Computed values

## Ga2MoO6 (P42/mnm)
BSE on r2SCAN results
oxygen K-edge XANES linear dichroic signal: 1.60 Mb
energy of the first O K-edge peak below the conduction band minimum (BSE): 0.6 eV

## Ni3Zn4 (P63/m)
r2SCAN results
rms electron velocity at the Fermi level: 4.82 10⁵ m/s
unscreened plasma frequency along a: 4.49 eV
b-axis plasma frequency: 4.49 eV
plasma energy along the c direction: 5.74 eV